Simulation summary

At the r2SCAN with HSE06's shift level, amorphous 64ZnO–30MgO–6SnO₂ (mol%) (remark: a learned potential made the glass) shows an index of refraction at 633 nm of 1.958. At the r2SCAN with HSE06's shift level, amorphous 70.1ZnO–29.9Ga₂O₃ (mol%) (remark: a learned potential made the glass) shows an index of refraction at 633 nm of 1.945. At the r2SCAN with HSE06's shift level, amorphous 70.1SnO₂-29.9In₂O₃ (mol%) (remark: a learned potential made the glass) shows an index of refraction at 633 nm of 2.116. At the r2SCAN with HSE06's shift level, amorphous 67.1ZnO–22Ga₂O₃–11GeO₂ (mol%) (remark: a learned potential made the glass) shows an index of refraction at 633 nm of 1.931.